First-principles data

Within r²SCAN, RuAl5 (I4/mcm, no. 140) is found to have a field gradient Vzz (Ru) of 3.37 ×10²¹ V/m², a field gradient's asymmetry (Ru) of 0.00, a quadrupole coupling size (Ru) of 37.5 MHz and a highest NQR line (Ru) of 11.3 MHz.

NaPdGaO4 (Imma, no. 74) was studied in r²SCAN, where its energy above hull equals 5 meV/atom, its cohesive energy equals 4.17 eV/atom and its density equals 5.39 g/cm³.

Within r2SCAN+U, Fe2GaCrO6 (R3, no. 146) is found to have a volume of 10 Å³/atom.

ScMn2Pd9 (110) (P4/mmm, no. 123) was studied in r²SCAN, where its surface energy equals 1.8 J/m2.

Within r2SCAN+rVV10, Sr2Se3 (C2/c) is found to have an elastic constant (C11) of 63.9 GPa, an elastic constant (C12) of 25.1 GPa, an elastic constant (C13) of 33.4 GPa, an elastic constant (C22) of 89.7 GPa, an elastic constant (C23) of 26.5 GPa and an elastic constant (C33) of 60.5 GPa.

Within r²SCAN, Mg6PN3 (Ia-3, no. 206) is found to have a shear modulus of 59 GPa and a Young's modulus of 148 GPa.

Within r2SCAN+U+rVV10, Ti3SeBr4Cl3 (P3, no. 143) is found to have a nearest neighbours (Ti–Cl) of 2.42 Å, a nearest neighbours (Ti–Se) of 2.55 Å and a nearest neighbours (Ti–Br) of 2.56 Å.

Within r²SCAN, Na6HgBi5 (010) (Cmmm, no. 65) is found to have a surface energy of 0.3 J/m2.

Within r2SCAN+rVV10, Hg2Cd3Se5 (I-4m2, no. 119) is found to have a volume of 29 Å³/atom.

Within HSE, SrPbSnO4 (Cmcm) (on the lattice of SrCaSnO4) is found to have a calculated smallest direct gap of 4.151 eV.

Within r²SCAN, MoFe2B4 (Immm, no. 71) is found to have a net moment of 0.0 μB/atom.

InPa3N6 (Cmc21, no. 36) was studied in r2SCANh, where its static permittivity equals 36.

Within r²SCAN, Co5Ni2Rh2 (P-1, no. 2) is found to have a plasma frequency of 5.13 eV, a rms Fermi velocity of 3.66 ×10⁵ m/s, a resistivity times mean free path of 9.38 ×10⁻¹⁶ Ω m², a lowest plasma frequency of 4.90 eV, a highest plasma frequency of 5.42 eV and a resistivity times mean free path along best axis of 9.24 ×10⁻¹⁶ Ω m².

Within GGA-PBEsol, TlCrOsO6 (11-20) (P312, no. 149) (5.1 Å film) is found to have a surface electron affinity of 5.0 eV.

TlNiInBr6 (P312, no. 149) was studied in r2SCAN+U+rVV10, where its band centre from the valence band top (filled shells, In 5s) equals -6.16 eV, its electrons per atom (filled shells, In 5p) equals 1.5, its electrons per atom (filled shells, Br 4p) equals 5.4 and its band centre from the valence band top (filled shells, Br 4p) equals -1.96 eV.

Within r2SCAN+U, Sr3CaMn2Ti2O12 (Cmm2, no. 35) is found to have an energy above hull of 28 meV/atom and a density of 5.14 g/cm³.